CaZnGe2O6 (C2/c), at 600 K / DFT-r2SCAN / cubic-to-harmonic force ratio in percent at classical thermal displacements: 22 / four-phonon scattering as a percentage of all scattering of heat-carrying phonons: 14 / coherence contribution to lattice thermal conductivity in percent: 21